Simulation summary

At the r²SCAN+rVV10 level, K3LaP2S8 (P21/c) shows a K 3p electron count per atom (filled states) of 6.0, an occupied K 3p band center relative to the valence band maximum of -12.92 eV, a La 5d electron count per atom (filled states) of 1.7, a La 4f electron count per atom (filled states) of 0.2, an occupied La 4f band center relative to the valence band maximum of -1.20 eV and a P 3p electron count per atom (filled states) of 2.8.
According to r²SCAN+rVV10, La<sub>2</sub>YP<sub>2</sub> (P4/mbm, No. 127) has a La 5d electron count per atom (filled states) of 2.2, a La 4f electron count per atom (filled states) of 0.2, a barycentre of the filled part of the La 4f band referenced to the Fermi energy of -2.18 eV, an Y 4d electron count per atom (filled states) of 1.9, a barycentre of the filled part of the Y 4d band referenced to the Fermi energy of -2.07 eV and a P 3p electron count per atom (filled states) of 3.8.
At the r²SCAN+U level, CdCo<sub>3</sub>P<sub>8</sub>O<sub>24</sub> (C2, No. 5) shows a Cd 4d electron count per atom (filled states) of 9.9, an occupied Cd 4d band center relative to the valence band maximum of -6.17 eV, a Co 3d electron count per atom (filled states) of 7.1, an occupied Co 3d band center relative to the valence band maximum of -2.22 eV, a P 3p electron count per atom (filled states) of 1.1 and an occupied P 3p band center relative to the valence band maximum of -6.50 eV.
At the r²SCAN+U level, Ac<sub>2</sub>MnScO<sub>6</sub> (P4/mmm, No. 123) shows an Ac 5f electron count per atom (filled states) of 0.4, a barycentre of the filled part of the Ac 5f band referenced to the Fermi energy of -4.51 eV, an O 2p electron count per atom (filled states) of 4.9 and a barycentre of the filled part of the O 2p band referenced to the Fermi energy of -4.50 eV.
At the r2SCAN level, La<sub>2</sub>NiCuZn<sub>4</sub> (Amm2, No. 38) shows a Cu 3d electron count per atom (filled states) of 9.7, a barycentre of the filled part of the Cu 3d band referenced to the Fermi energy of -3.57 eV, a Zn 3d electron count per atom (filled states) of 9.9 and a barycentre of the filled part of the Zn 3d band referenced to the Fermi energy of -7.36 eV.
At the r²SCAN+U level, K<sub>4</sub>NpPu<sub>3</sub>O<sub>8</sub> (R-3m, No. 166) shows a K 3p electron count per atom (filled states) of 5.9, an occupied K 3p band center relative to the valence band maximum of -15.35 eV, a Np 6d electron count per atom (filled states) of 1.3, an occupied Np 6d band center relative to the valence band maximum of -4.66 eV, a Np 5f electron count per atom (filled states) of 4.2 and an occupied Np 5f band center relative to the valence band maximum of -0.58 eV.
According to r2SCAN, InGa2 (I4/mmm) has a Ga 4p electron count per atom (filled states) of 1.8 and a barycentre of the filled part of the Ga 4p band referenced to the Fermi energy of -4.10 eV.
At the r2SCAN level, MnNiIrGa (I-4m2, No. 119) shows a Ga 4s electron count per atom (filled states) of 1.2, a barycentre of the filled part of the Ga 4s band referenced to the Fermi energy of -7.88 eV, a Ga 4p electron count per atom (filled states) of 2.6 and a barycentre of the filled part of the Ga 4p band referenced to the Fermi energy of -4.43 eV.
According to r²SCAN+rVV10, Tl4BiCl7 (C2/m) has a Tl 6s electron count per atom (filled states) of 1.9, an occupied Tl 6s band center relative to the valence band maximum of -3.27 eV, a Tl 6p electron count per atom (filled states) of 0.8, a Bi 6s electron count per atom (filled states) of 2.0, an occupied Bi 6s band center relative to the valence band maximum of -9.45 eV and a Bi 6p electron count per atom (filled states) of 1.8.
According to r2SCAN, CrRh<sub>2</sub>Pt<sub>8</sub> (C2/m, No. 12) has a Cr 3d electron count per atom (filled states) of 4.8, a barycentre of the filled part of the Cr 3d band referenced to the Fermi energy of -2.31 eV, a Rh 4d electron count per atom (filled states) of 8.2, a barycentre of the filled part of the Rh 4d band referenced to the Fermi energy of -2.80 eV, a Pt 5d electron count per atom (filled states) of 8.9 and a barycentre of the filled part of the Pt 5d band referenced to the Fermi energy of -3.62 eV.
At the r2SCAN level, ScIrPdZn (F-43m, No. 216) shows a Sc 3d electron count per atom (filled states) of 1.9, a barycentre of the filled part of the Sc 3d band referenced to the Fermi energy of -2.91 eV, an Ir 5d electron count per atom (filled states) of 8.3, a barycentre of the filled part of the Ir 5d band referenced to the Fermi energy of -2.59 eV, a Pd 4d electron count per atom (filled states) of 9.3 and a barycentre of the filled part of the Pd 4d band referenced to the Fermi energy of -3.65 eV.
According to r²SCAN+rVV10, C<sub>16</sub>H<sub>12</sub>BrNO (P-1, No. 2) has a C 2p electron count per atom (filled states) of 2.8, an occupied C 2p band center relative to the valence band maximum of -5.18 eV, a H 1s electron count per atom (filled states) of 0.7, an occupied H 1s band center relative to the valence band maximum of -6.16 eV, an O 2p electron count per atom (filled states) of 4.7 and an occupied O 2p band center relative to the valence band maximum of -3.38 eV.
According to r2SCAN, Ba<sub>12</sub>Ag<sub>6</sub>Ga (Im-3, No. 204) has a Ba 5p electron count per atom (filled states) of 6.0, a barycentre of the filled part of the Ba 5p band referenced to the Fermi energy of -14.50 eV, an Ag 4d electron count per atom (filled states) of 9.9, a barycentre of the filled part of the Ag 4d band referenced to the Fermi energy of -5.00 eV, a Ga 4s electron count per atom (filled states) of 1.8 and a barycentre of the filled part of the Ga 4s band referenced to the Fermi energy of -5.12 eV.
At the r2SCAN level, La<sub>3</sub>PtGe<sub>2</sub> (Pnma, No. 62) shows a La 5d electron count per atom (filled states) of 2.0, a barycentre of the filled part of the La 5d band referenced to the Fermi energy of -2.09 eV, a La 4f electron count per atom (filled states) of 0.2, a barycentre of the filled part of the La 4f band referenced to the Fermi energy of -1.64 eV, a Pt 5d electron count per atom (filled states) of 8.8 and a barycentre of the filled part of the Pt 5d band referenced to the Fermi energy of -3.70 eV.
At the r²SCAN+U level, MgV<sub>4</sub>O<sub>9</sub> (P4/n, No. 85) shows a V 3d electron count per atom (filled states) of 3.0, an occupied V 3d band center relative to the valence band maximum of -3.35 eV, an O 2p electron count per atom (filled states) of 4.9 and an occupied O 2p band center relative to the valence band maximum of -3.94 eV.
At the r2SCAN level, strontium tellurite (SrTeO<sub>3</sub>) (P2<sub>1</sub>/c, No. 14) shows a Te 5s electron count per atom (filled states) of 1.3, an occupied Te 5s band center relative to the valence band maximum of -7.79 eV, a Te 5p electron count per atom (filled states) of 2.0, an occupied Te 5p band center relative to the valence band maximum of -3.81 eV, an O 2p electron count per atom (filled states) of 5.1 and an occupied O 2p band center relative to the valence band maximum of -2.04 eV.
At the r2SCAN level, NiRh<sub>4</sub>Ir<sub>2</sub>Pt<sub>2</sub> (C2/m, No. 12) shows a Ni 3d electron count per atom (filled states) of 8.7, a barycentre of the filled part of the Ni 3d band referenced to the Fermi energy of -2.19 eV, a Rh 4d electron count per atom (filled states) of 8.2, a barycentre of the filled part of the Rh 4d band referenced to the Fermi energy of -3.04 eV, an Ir 5d electron count per atom (filled states) of 7.8 and a barycentre of the filled part of the Ir 5d band referenced to the Fermi energy of -3.81 eV.
At the r2SCAN level, BaCa<sub>2</sub>MoO<sub>6</sub> (R-3, No. 148) shows a Ba 5p electron count per atom (filled states) of 5.9, an occupied Ba 5p band center relative to the valence band maximum of -10.43 eV, a Mo 4d electron count per atom (filled states) of 3.3, an occupied Mo 4d band center relative to the valence band maximum of -3.65 eV, an O 2p electron count per atom (filled states) of 5.1 and an occupied O 2p band center relative to the valence band maximum of -1.51 eV.
According to r2SCAN, YPt2Au (I-4m2) has an Y 4d electron count per atom (filled states) of 2.2, a barycentre of the filled part of the Y 4d band referenced to the Fermi energy of -3.27 eV, a Pt 5d electron count per atom (filled states) of 9.1, a barycentre of the filled part of the Pt 5d band referenced to the Fermi energy of -2.70 eV, an Au 5d electron count per atom (filled states) of 9.6 and a barycentre of the filled part of the Au 5d band referenced to the Fermi energy of -4.60 eV.
According to r2SCAN, Cu<sub>5</sub>AuGa<sub>2</sub> (I4/mmm, No. 139) has a Ga 4p electron count per atom (filled states) of 2.7 and a barycentre of the filled part of the Ga 4p band referenced to the Fermi energy of -4.16 eV.
According to r2SCAN, Ni7GaGe2 (I4/mmm) has a Ge 4s electron count per atom (filled states) of 1.5, a barycentre of the filled part of the Ge 4s band referenced to the Fermi energy of -9.88 eV, a Ge 4p electron count per atom (filled states) of 3.2 and a barycentre of the filled part of the Ge 4p band referenced to the Fermi energy of -4.28 eV.
At the r2SCAN level, TlSr2RuO6 (C2/m) shows a Tl 6s electron count per atom (filled states) of 0.7, an occupied Tl 6s band center relative to the valence band maximum of -6.42 eV, a Tl 6p electron count per atom (filled states) of 0.7, an occupied Tl 6p band center relative to the valence band maximum of -3.83 eV, a Ru 4d electron count per atom (filled states) of 5.5 and an occupied Ru 4d band center relative to the valence band maximum of -4.07 eV.
At the r2SCAN level, FeCoIr<sub>2</sub> (P4/mmm, No. 123) shows a Fe 3d electron count per atom (filled states) of 6.5, a barycentre of the filled part of the Fe 3d band referenced to the Fermi energy of -3.61 eV, a Co 3d electron count per atom (filled states) of 7.6, a barycentre of the filled part of the Co 3d band referenced to the Fermi energy of -3.02 eV, an Ir 5d electron count per atom (filled states) of 8.1 and a barycentre of the filled part of the Ir 5d band referenced to the Fermi energy of -3.36 eV.
At the r2SCAN level, WCoNi<sub>4</sub> (C2/m, No. 12) shows a W 5d electron count per atom (filled states) of 5.1, a barycentre of the filled part of the W 5d band referenced to the Fermi energy of -3.56 eV, a Co 3d electron count per atom (filled states) of 7.7, a barycentre of the filled part of the Co 3d band referenced to the Fermi energy of -2.95 eV, a Ni 3d electron count per atom (filled states) of 8.8 and a barycentre of the filled part of the Ni 3d band referenced to the Fermi energy of -2.30 eV.